Calculated properties

[Boltzmann equation in PET-MAD, on a structure that the potential relaxed and DFT didn't] Cs5TlSc2B4O12 in P1, temperature: 300: mean ratio of phonon linewidth to phonon frequency at 300 K from the Boltzmann equation with MLIP force constants = 8.65 %